We ran r2SCAN+D3 on Na3VB6O13 (space group P212121) and found that its unit-cell volume is 949.4 Å³ and its number of formula units Z is 4.
We ran AM05 on Ti3Co (space group Immm) and found that its unit-cell volume (8 atoms) is 114.8 Å³ and its volume per atom is 14.34 Å³.
We ran HSE06 on BaAg2SiS4 (space group I-42m) and found that its unit-cell volume is 372.3 Å³ and its number of formula units Z is 2.
When BaB6 (barium boride) (space group Pm-3m) is calculated with r2SCAN-L, the unit-cell volume (Z = 1) is 77.42 Å³.
When AgGaSeTe (space group Cc) is calculated with MACE-MPA-0 (machine-learned potential), the unit-cell volume is 459.1 Å³, the number of formula units Z is 4 and the volume per atom is 28.70 Å³.
We ran PET-MAD-S 1.6 (machine-learned potential) on InAlPSb (space group R3m) and found that its unit-cell volume (hexagonal axes) is 326.2 Å³ and its number of formula units Z is 3.
When intermetallic NbRu3 (space group Pmm2) is calculated with OFR2, the unit-cell volume is 57.55 Å³ and the number of atoms in the cell is 4.
When intermetallic Zr3Ga (space group P63/mmc) is calculated with r2SCAN, the unit-cell volume is 165.2 Å³, the number of formula units Z is 2 and the volume per atom is 20.65 Å³.
When NdCdAsO (space group R-3m) is calculated with r2SCAN, the unit-cell volume (hexagonal axes) is 495.8 Å³, the number of atoms in the cell is 24 and the volume per atom is 20.66 Å³.
When Rb2ZrCl2I4 (space group C2/m) is calculated with PBEsol, the unit-cell volume is 661.0 Å³, the number of formula units Z is 2 and the volume per atom is 36.72 Å³.
When W3SiO8 (space group C222) is calculated with PBEsol, the unit-cell volume (24 atoms) is 253.9 Å³.
When BaNiOsO6 (barium nickel osmium oxide) (space group P312) is calculated with r2SCAN, the unit-cell volume is 131.0 Å³ and the number of formula units Z is 1.
We ran r2SCAN on NaLi2AlF6 (sodium lithium aluminum fluoride) (space group R3) and found that its unit-cell volume (hexagonal axes, 30 atoms) is 302.7 Å³.
We ran r2SCAN+U on NpO(PO4) (space group Pnma) and found that its unit-cell volume is 414.7 Å³, its number of formula units Z is 4 and its volume per atom is 14.81 Å³.
We ran HSE06 on BeCuSn2As4 (beryllium copper tin arsenide) (space group I-42m) and found that its unit-cell volume is 368.3 Å³ and its number of formula units Z is 2.
We ran rVV10 on TiWS2Te2 (space group P-6m2) and found that its unit-cell volume (Z = 1) is 136.0 Å³.
We ran r2SCAN on Al2B2PSbAs2 (space group P1) and found that its unit-cell volume (Z = 2) is 300.1 Å³ and its volume per atom is 18.75 Å³.
When U2SnN2 (uranium tin nitride) (space group I4/mmm) is calculated with r2SCAN, the unit-cell volume is 193.3 Å³ and the number of formula units Z is 2.
When Ti3Co3Ge2Si (space group P-6) is calculated with PBEsol, the unit-cell volume (9 atoms) is 117.4 Å³.
When PdNiPt2O6 (palladium nickel platinum oxide) (space group Cmmm) is calculated with PBE+U, the unit-cell volume is 228.2 Å³ and the number of atoms in the cell is 20.
When Hf3Se5S (space group P31m) is calculated with PET-OMat-S+D3(BJ) (machine-learned potential), the unit-cell volume is 215.0 Å³ and the number of formula units Z is 1.
When CdHg3S3Se (space group R3m) is calculated with GAM, the unit-cell volume (hexagonal axes) is 694.7 Å³, the number of formula units Z is 3 and the volume per atom is 28.94 Å³.
When Pb2HfTiO6 (lead hafnium titanium oxide) (space group P4/mmm) is calculated with MACE-MPA-0 (machine-learned potential), the unit-cell volume is 134.7 Å³ and the number of formula units Z is 1.
When intermetallic Fe3Co7 (space group P4/mmm) is calculated with r2SCAN, the unit-cell volume (Z = 1) is 112.2 Å³.
When CdIn2SnO6 (cadmium indium tin oxide) (space group P-6m2) is calculated with r2SCAN, the unit-cell volume (Z = 1) is 137.6 Å³.
We ran r2SCAN on intermetallic Au2Ag3 (space group R-3m) and found that its unit-cell volume (hexagonal axes, Z = 3) is 260.5 Å³.
We ran PET-MAD-S 1.6 (machine-learned potential) on BeZnSnSiP4 (space group I-4) and found that its unit-cell volume is 312.5 Å³ and its number of formula units Z is 2.
When K2MgF2Cl2 (space group I4/mmm) is calculated with PET-MAD-S 1.6 (machine-learned potential), the unit-cell volume (Z = 2) is 325.8 Å³.
We ran WC on cubic perovskite BaPbO3 and found that its unit-cell volume (Z = 1) is 80.70 Å³.
We ran r2SCAN on Y2Se3 (yttrium selenide) (space group Fddd) and found that its unit-cell volume is 2328 Å³ and its number of atoms in the cell is 80.
When intermetallic MnFe4Al (space group Pmma) is calculated with r2SCAN, the unit-cell volume is 147.7 Å³ and the number of atoms in the cell is 12.
We ran r2SCAN on Li3SbO3 (space group I-43m) and found that its unit-cell volume is 630.6 Å³, its number of formula units Z is 8 and its volume per atom is 11.26 Å³.